1. Be2TeSe (space group P-4m2), (100) surface, ending in BeTe over BeSe, from the bulk band edges: r2SCAN meta-GGA conduction band minimum below the vacuum level 3.4 eV
2. Ca3Fe2O5Cl2 (space group I4/mmm), (105) surface, ending in half a plane of Ca over O, from the bulk band edges: r²SCAN+U+rVV10 conduction band minimum below the vacuum level 2.1 eV
3. Sr₂PO₃N(010) surface (space group Pnma), O termination above Sr₂PON, from the bulk band edges: r2SCAN meta-GGA conduction band minimum below the vacuum level 0.6 eV
4. Hf₂CN₄(112̄0) surface (space group P3̄m1), slab thickness = 7.0 Å: mTASK conduction band minimum below the vacuum level 1.4 eV